DFT results

Ti2Ni3 (Cmcm) by DFT (PBEsol) → density of states within about 0.2 eV of the Fermi level 0.724 states/eV per atom